Simulation summary

Task: estimate the DFT-r2SCAN result for Co2IrGa3 (P4/mmm).
Answer: occupation n_4p per Ga atom 2.3 and occupied Ga 4p band centre relative to EF -4.90 eV

Task: estimate the DFT-r2SCAN result for YAg2BiSe4 (P2/m).
Answer: occupation n_4p per Se atom 4.8 and occupied Se 4p band centre relative to the VBM -2.89 eV

Task: estimate the r2SCAN+rVV10 result for KNiPS4 (P42/mnm).
Answer: occupation n_3p per K atom 6.0, occupied K 3p band centre relative to the VBM -13.51 eV, occupation n_3d per Ni atom 8.8, occupied Ni 3d band centre relative to the VBM -1.09 eV, occupation n_3p per P atom 2.8 and occupation n_3p per S atom 4.6

Task: estimate the DFT-r2SCAN result for Mg4CdIn3 (P4/mmm).
Answer: occupation n_4d per Cd atom 10, occupied Cd 4d band centre relative to EF -9.26 eV, occupation n_5s per In atom 1.4, occupied In 5s band centre relative to EF -5.43 eV, occupation n_5p per In atom 2.8 and occupied In 5p band centre relative to EF -3.01 eV

Task: estimate the DFT-r2SCAN result for Zr8Ta (I4/mmm).
Answer: occupation n_4d per Zr atom 3.1, occupied Zr 4d band centre relative to EF -1.46 eV, occupation n_5d per Ta atom 3.9 and occupied Ta 5d band centre relative to EF -1.61 eV

Task: estimate the DFT-r2SCAN result for Sc4Co2IrCu (R-3m).
Answer: occupation n_3d per Cu atom 9.7 and occupied Cu 3d band centre relative to EF -3.46 eV

Q: What does DFT-r2SCAN give for CuAg2Zn6 (Cmmm)?
A: The occupation n_3d per Cu atom is 9.8, the occupied Cu 3d band centre relative to EF is -3.25 eV, the occupation n_4d per Ag atom is 9.9, the occupied Ag 4d band centre relative to EF is -5.36 eV, the occupation n_3d per Zn atom is 10 and the occupied Zn 3d band centre relative to EF is -7.72 eV.

Task: estimate the DFT-r2SCAN result for La4CuN2 (Cmcm).
Answer: occupation n_5d per La atom 1.9, occupied La 5d band centre relative to EF -1.90 eV, occupation n_4f per La atom 0.2, occupied La 4f band centre relative to EF -1.98 eV, occupation n_3d per Cu atom 9.7 and occupied Cu 3d band centre relative to EF -3.20 eV

Q: What does DFT-r2SCAN give for Sc6CoRh2 (Fmmm)?
A: The occupation n_3d per Sc atom is 1.8, the occupied Sc 3d band centre relative to EF is -1.72 eV, the occupation n_3d per Co atom is 7.8, the occupied Co 3d band centre relative to EF is -2.12 eV, the occupation n_4d per Rh atom is 8.4 and the occupied Rh 4d band centre relative to EF is -3.04 eV.

Q: What does r2SCAN+U give for Co2PaO6 (P-31m)?
A: The occupation n_2p per O atom is 4.7 and the occupied O 2p band centre relative to the VBM is -3.13 eV.

Task: estimate the r2SCAN+U result for Ba2AcNpO6 (P21/c).
Answer: occupation n_6d per Np atom 1.6, occupied Np 6d band centre relative to the VBM -3.71 eV, occupation n_5f per Np atom 3.6, occupied Np 5f band centre relative to the VBM -1.62 eV, occupation n_2p per O atom 4.8 and occupied O 2p band centre relative to the VBM -2.76 eV

Task: estimate the r2SCAN+rVV10 result for C8H24MnN2Se10Sn4 (I-4).
Answer: occupation n_5s per Sn atom 1.2, occupied Sn 5s band centre relative to the VBM -8.43 eV, occupation n_5p per Sn atom 1.6, occupied Sn 5p band centre relative to the VBM -3.49 eV, occupation n_2p per C atom 3.1 and occupied C 2p band centre relative to the VBM -6.69 eV

Q: What does DFT-r2SCAN give for Ac2AsO2 (P-1)?
A: The occupation n_4p per As atom is 3.6, the occupied As 4p band centre relative to the VBM is -1.28 eV, the occupation n_2p per O atom is 4.6 and the occupied O 2p band centre relative to the VBM is -3.12 eV.

Task: estimate the DFT-r2SCAN result for TbCo2In (Pmma).
Answer: occupation n_5p per In atom 2.4 and occupied In 5p band centre relative to EF -2.71 eV

Q: What does r2SCAN+rVV10 give for (NH4)2Cd3(SO4)3(OH)2·2H2O (Cmc21)?
A: The occupation n_3p per S atom is 1.2, the occupied S 3p band centre relative to the VBM is -6.06 eV, the occupation n_2p per O atom is 5.0 and the occupied O 2p band centre relative to the VBM is -3.00 eV.

Task: estimate the r2SCAN+rVV10 result for Tl2BiPuS4 (P2/m).
Answer: occupation n_6d per Pu atom 2.0, occupation n_5f per Pu atom 5.3, occupied Pu 5f band centre relative to the VBM -0.51 eV, occupation n_3p per S atom 4.6 and occupied S 3p band centre relative to the VBM -2.84 eV

Task: estimate the r2SCAN+rVV10 result for Ca3Al2Sb4 (Pnnm).
Answer: occupation n_3p per Al atom 2.0, occupation n_5s per Sb atom 1.6, occupied Sb 5s band centre relative to the VBM -9.39 eV, occupation n_5p per Sb atom 4.3 and occupied Sb 5p band centre relative to the VBM -2.42 eV

Q: What does r2SCAN+U give for Fr4CdNi3F12 (R-3m)?
A: The occupation n_4d per Cd atom is 10, the occupied Cd 4d band centre relative to the VBM is -5.88 eV, the occupation n_3d per Ni atom is 8.2, the occupied Ni 3d band centre relative to the VBM is -1.66 eV, the occupation n_2p per F atom is 5.8 and the occupied F 2p band centre relative to the VBM is -2.34 eV.

Task: estimate the DFT-r2SCAN result for ScMg2Al (Pmmm).
Answer: occupation n_3d per Sc atom 2.2, occupied Sc 3d band centre relative to EF -1.19 eV, occupation n_3p per Al atom 3.1 and occupied Al 3p band centre relative to EF -2.08 eV

Task: estimate the DFT-r2SCAN result for Sr2InSn5 (Immm).
Answer: occupation n_5p per Sn atom 2.8 and occupied Sn 5p band centre relative to EF -2.60 eV

Q: What does DFT-r2SCAN give for TiCo6Ge6 (P6/mmm)?
A: The occupation n_4p per Ge atom is 2.9 and the occupied Ge 4p band centre relative to EF is -4.40 eV.

Q: What does r2SCAN+rVV10 give for CsLaTe4 (P4/nbm)?
A: The occupation n_5p per Cs atom is 6.0, the occupied Cs 5p band centre relative to the VBM is -9.01 eV, the occupation n_5d per La atom is 1.9, the occupation n_4f per La atom is 0.2, the occupied La 4f band centre relative to the VBM is -1.59 eV and the occupation n_5s per Te atom is 1.8.

Task: estimate the DFT-r2SCAN result for Hf3Ti3In2 (Pmmm).
Answer: occupation n_5d per Hf atom 3.1, occupied Hf 5d band centre relative to EF -1.65 eV, occupation n_3d per Ti atom 2.8, occupied Ti 3d band centre relative to EF -1.25 eV, occupation n_5s per In atom 1.1 and occupied In 5s band centre relative to EF -6.51 eV

Task: estimate the r2SCAN+rVV10 result for RbYCdCl6 (P-31c).
Answer: occupation n_4p per Rb atom 6.0, occupied Rb 4p band centre relative to the VBM -8.08 eV, occupation n_4d per Y atom 1.6, occupation n_4d per Cd atom 10, occupied Cd 4d band centre relative to the VBM -6.14 eV and occupation n_3p per Cl atom 5.6